When cubic InAs in F4̄3m is calculated with PET-MAD-S 1.6 (machine-learned potential), the unit-cell volume (8 atoms) is 227.3 Å³.
When NaZr3O6 in Cm is calculated with r2SCAN meta-GGA, the unit-cell volume is 257.9 Å³ and the number of formula units Z is 2.
When NaAuSnTe2 in P2/c is calculated with r2SCAN+rVV10, the unit-cell volume is 301.8 Å³ and the number of formula units Z is 2.
When In₄PrTe₅ in R3̄m is calculated with r2SCAN meta-GGA, the unit-cell volume (hexagonal axes, 30 atoms) is 986.7 Å³.
We ran DFT (PBEsol) on LaSi₂TaO₈ in I4̄m2 and found that its unit-cell volume is 284.1 Å³, its number of formula units Z is 2 and its volume per atom is 11.84 Å³.
When Zn₇La₈C₈As in Cm is calculated with r2SCAN meta-GGA, the unit-cell volume (Z = 2) is 968.6 Å³.
When SnZn₂SiP₄ in I4̄ is calculated with rVV10+U, the unit-cell volume is 342.3 Å³, the number of formula units Z is 2 and the volume per atom is 21.39 Å³.
When La2RhGa7 in P-4m2 is calculated with r2SCAN meta-GGA, the unit-cell volume is 197.2 Å³ and the number of atoms in the cell is 10.
When MnS in I4/mmm is calculated with PET-OMat-S (machine-learned potential), the unit-cell volume is 61.51 Å³ and the number of formula units Z is 2.
When BiIn₂Te in R3̄m is calculated with optB86b-vdW, the unit-cell volume (hexagonal axes) is 365.1 Å³ and the number of atoms in the cell is 12.
When TiGe2N4 in P21/m is calculated with r2SCAN meta-GGA, the unit-cell volume (Z = 2) is 180.7 Å³.
When Al₃CuMg₃Si₂ in P6̄2m is calculated with r2SCAN meta-GGA, the unit-cell volume is 151.2 Å³ and the number of atoms in the cell is 9.
We ran DFT (PBEsol) on Ga₄Co₄Fe₄NbTa₃ in P4̄3m and found that its unit-cell volume (16 atoms) is 201.2 Å³.
We ran r2SCAN meta-GGA on InB₃O₆ in C2 and found that its unit-cell volume (Z = 2) is 240.0 Å³.
We ran DFT (PBEsol) on SnAg₂BaSe₃Te in P1 and found that its unit-cell volume (Z = 1) is 227.7 Å³.
When Zn₃V in Pm3̄m is calculated with DFT (PBEsol), the unit-cell volume is 52.99 Å³ and the number of atoms in the cell is 4.
When Mn₂K₂O₃F₂ in C2/m is calculated with PBE+U, the unit-cell volume (Z = 4) is 667.1 Å³ and the volume per atom is 18.53 Å³.
We ran r2SCAN+rVV10 on pyrite-type RuSe₂ and found that its unit-cell volume (Z = 4) is 210.7 Å³ and its volume per atom is 17.56 Å³.
When Pd₄LaNa in F4̄3m is calculated with r2SCAN meta-GGA, the unit-cell volume (Z = 4) is 452.6 Å³.
When Fe₂GdSi₂ in I4/mmm is calculated with r2SCAN meta-GGA, the unit-cell volume (Z = 2) is 157.8 Å³.
We ran r2SCANh on Ir₁₅TbLa₁₆O₄₈ in P1 and found that its unit-cell volume (Z = 1) is 1026 Å³ and its volume per atom is 12.82 Å³.
When SbTeSe in C2/m is calculated with r2SCAN+D4, the unit-cell volume (Z = 4) is 369.6 Å³.
We ran r2SCAN meta-GGA on Sn₂Hf₆Si in P6̄2m and found that its unit-cell volume (Z = 1) is 188.5 Å³.
When MnNaFr₂H₆ in P3̄m1 is calculated with r2SCAN meta-GGA, the unit-cell volume (Z = 1) is 195.2 Å³ and the volume per atom is 19.52 Å³.